DFT results

compound	space group	theory	remark	total magnetic moment [μB per formula unit]
Ni3LiO4	Pm-3m	r²SCAN	-	0.00
Sn3ZnAg7GdTe4Se8	P1	r2SCAN+rVV10	the magnetic order is undecided	7.00
CoSb2-type IrN2	-	r²SCAN	-	0.00
HfTa6Mo5	Immm	r²SCAN	-	0.00
Al2AgCo2Ni	P-4m2	LDA	another spin order may be lower	2.77
D022 Al3V	-	r²SCAN	-	0.00
Ni2PaLaSi2	P-3m1	r²SCAN	-	0.00
CrCs2Br2Cl2	Cmce	PBE	-	4.00
AlSr2S8O28	P2_1/c	r²SCAN	-	1.00
NaAlVO4F	C2/c	r²SCAN	-	0.00
ScLa2O4	Cmce	PBE	-	0.45
Ca3Li2	I4/mmm	r²SCAN	-	0.00
Ir9MnMo2	R-3m	r2SCAN+rVV10	-	3.19
L10 PdMn	P4/mmm	MS-PBEl	-	0.00
ScTiFeCo3GaAl	R3m	r²SCAN	-	0.00
TaBr5	C2/m	rev-vdW-DF2	-	0.00
AgTcCl6	P-1	r²SCAN	-	2.0
YbSb2O4Cl	P4/mmm	r²SCAN	-	0.00
CaNaI3	R-3	r²SCAN	-	0.00
In2BaO4	P2_1/c	r2SCANh	-	0.00
Co3VZr2	P6_3/mmc	r²SCAN	-	0.00
PO2	Cmc2_1	r2SCAN+rVV10	-	0.00
Ir3Te8	R-3	r²SCAN	-	0.00
NaOH	P4/nmm	r2SCAN+rVV10	-	0.00
Bi2CdCa2	Cmc2_1	r2SCAN+rVV10	-	0.00
V2FeO5	P1	r2SCAN+U	the magnetic order is undecided	2.0
Mn2LuSi2	I4/mmm	r²SCAN	-	0.00
Pt4Sr2P3	I-4m2	r²SCAN	-	0.00
Ga2Al2Cr3	Cmmm	PBEsol	another spin order may be lower	5.27
FeAgH4	Cmmm	rev-vdW-DF2	another spin order may be lower	1.78
BaScP	P4/nmm	r2SCAN+rVV10	-	0.10
Mn2SeTe	P3m1	PBE	not the ground state	9.95